DFT results

At the GGA-PBE level, CrFeN2 (space group P3m1) (remark: another spin order may be lower) shows a net magnetic moment of 1.68 μB/formula unit.

According to r²SCAN+rVV10, tetragonal Cs2ReBr5F (space group No. 107) has a magnetic moment of 0.00 μB/formula unit.

At the TM level, triclinic LiSrCuCl3F3 (space group No. 1) (remark: not the ground state) shows a total spin moment per formula unit of 2.00 μB.

According to r²SCAN, tetragonal Fr2HgO2 (space group No. 136) has a magnetic moment of 0.00 μB/formula unit.

According to r²SCAN+rVV10, tetragonal Tl2Ag2TiS4 (space group No. 121) has a total magnetic moment of 0.00 μB per formula unit.

At the r²SCAN level, rhombohedral V3Mo7Se18 (space group No. 166) (remark: the magnetic order is undecided) shows a magnetic moment of 3.00 μB/formula unit.

At the r²SCAN+rVV10 level, trigonal InGa3Se6 (space group No. 144) shows a magnetic moment of 0.00 μB/formula unit.

According to HSE06+D3(BJ), NbVMo2Se6Te2 (space group Imm2) (remark: another spin order may be lower) has a total magnetic moment of 2.00 μB per formula unit.

According to r²SCAN, monoclinic NiCo2Se4 (space group C2/m) has a net magnetic moment of 0.00 μB per formula unit.

At the GGA-PBEsol level, L12 Ni3In shows a magnetic moment per formula unit of 0.70 μB.

At the DFT-LDA level, trigonal Ta3Nb2CrC6 (space group No. 156) (remark: another spin order may be lower) shows a magnetic moment of 1.60 μB/formula unit.

According to r²SCAN, KTcO(AsO4) (space group C2/c) has a magnetic moment per formula unit of 0.00 μB.

At the r²SCAN level, rhombohedral Ni3VSeS3 (space group No. 160) shows a net magnetic moment of 2.95 μB/formula unit.

At the GGA-PBEsol level, MnFe8 (space group I4/mmm) shows a total magnetic moment per formula unit of 17.57 μB.

According to HSE, rhombohedral CrVO3 (space group No. 148) has a net moment per formula unit of 0.00 μB.

At the r²SCAN level, orthorhombic Ti2V5W5Cd6 (space group No. 51) shows a net magnetic moment of 0.00 μB/formula unit.